First-principles data

When LaAgAl3 (space group I-4m2) is calculated with r2SCAN, the ΔE_hull is 22 meV per atom, the cohesion energy is 3.96 eV per atom, the density of states at the Fermi energy is 0.28 per eV per atom, the unrenormalized Sommerfeld coefficient γ_0 is 3.30 mJ/(mol K²) and the crystallographic density D_x is 5.15 g/cc.